1. Co1 Fe1 Sb4 (C2/m): PBE volume of the unit cell 492.0 Å³, number of atoms in the cell 24, volume per atom 20.50 Å³
2. NbS2 (P63/mmc): r²SCAN+rVV10 unit cell volume 116.2 Å³, number of formula units Z 2
3. tetragonal thallium monoselenide (I4/mcm): BEEF-vdW cell volume V 503.2 Å³, number of formula units Z 8
4. ordered TaPtSi0.5Ge0.5 (Pmn2_1): r2SCAN unit cell volume (12 atoms) 186.1 Å³, volume per atom 15.51 Å³
5. Hg1 Rb2 Se4 Sn1 (I-42m): SevenNet-l3i5 (machine-learned potential) conventional cell volume (Z = 2) 522.2 Å³
6. Ni3 Pd1 Sb3 (Cmcm): r²SCAN+rVV10 volume of the unit cell (Z = 12) 1385 Å³
7. IrTe6Br3 (R-3c): r²SCAN+D4 volume of the conventional unit cell (hexagonal axes) 1882 Å³, number of formula units Z 6, volume per atom 31.37 Å³
8. Al5 Ge1 Mn6 (Cmmm): PET-OMat-S (machine-learned potential) volume of the conventional unit cell 301.3 Å³, number of atoms in the cell 24